{"formula": "PbFCl-type terbium oxychloride", "xc": "DFT (r2SCAN)", "mean phonon frequency (Tb) [cm-1]": 134, "mean phonon frequency (O) [cm-1]": 449, "mean phonon frequency (Cl) [cm-1]": 168}
{"formula": "tetragonal Mg₂SeS", "sg": "P-4m2, #115", "xc": "DFT (r2SCAN)", "mean phonon frequency (Mg) [cm-1]": 254, "mean phonon frequency (Se) [cm-1]": 138, "mean phonon frequency (S) [cm-1]": 232}
{"formula": "BeCr2O4", "sg": "Pnma", "xc": "r²SCAN+U", "mean phonon frequency (Be) [cm-1]": 670, "mean phonon frequency (Cr) [cm-1]": 324, "mean phonon frequency (O) [cm-1]": 520}
{"formula": "monoclinic SnCrF₄", "sg": "C2/c, #15", "xc": "r²SCAN+U", "mean phonon frequency (Cr) [cm-1]": 234, "mean phonon frequency (Sn) [cm-1]": 117, "mean phonon frequency (F) [cm-1]": 263}